Calculated properties

Q: What does r2SCAN+U give for rhombohedral La2TeF4 (R-3m, rhombohedral)?
A: The calculated density is 6.31 g/cm^3.

Task: estimate the DFT-r2SCAN result for NaAgMoO4 (Imma).
Answer: heat of formation -1.8 eV/atom

Q: What does DFT-HSE06 give for the (110) facet of tetragonal thorium orthosilicate (I41/amd, tetragonal) (t_film = 7.6 Å)?
A: The calculated band gap is 5.7 eV.

Q: What does WC give for orthorhombic caesium peroxide (Immm, orthorhombic) (-1.2% equibiaxial strain in (001))?
A: The calculated band gap is 1.8 eV.

Task: estimate the DFT-r2SCAN result for tetragonal Fe2IrSi (P4/nmm, tetragonal).
Answer: net magnetic moment μ 1.3 μ_B/atom

Task: estimate the DFT-PBE result for orthorhombic LiLaSn2 (Cmcm, orthorhombic).
Answer: calculated density 6.24 g/cm^3, decomposition energy (negative if stable) -3 meV per atom, cohesive energy (E_coh) 3.68 eV/atom and DOS at the Fermi level 0.31 per eV per atom

Task: estimate the PET-OMAD-S (machine-learned potential) result for Se incorporated on the C sublattice (next to 6 Ti) in trigonal TiVRuC (P-3m1, trigonal) (1 out of 8).
Answer: substitution energy E_sub 3.0 eV

Task: estimate the r2SCAN+rVV10 result for orthorhombic PbBi2O4Br2 (Ccce, orthorhombic).
Answer: energy of exfoliation 19.0 meV/Å²

Q: What does DFT-PBE give for orthorhombic zirconium oxide (Pbcn, orthorhombic)?
A: The net magnetic moment μ is 0.0 μ_B/atom.

Task: estimate the DFT-r2SCAN result for LiNi2B (R-3m).
Answer: calculated density 5.53 g/cm^3, cohesive energy (E_coh) 4.48 eV/atom and DOS at the Fermi level 0.28 per eV per atom

Q: What does DFT-PBE give for Ba2RuTaO6 (Fm-3m)?
A: The net magnetic moment μ is 0.1 μ_B/atom.

Q: What does DFT-HSE06 give for cubic Cs2Sn2S3 (I213, cubic)?
A: The calculated minimum direct energy gap is 1.64 eV.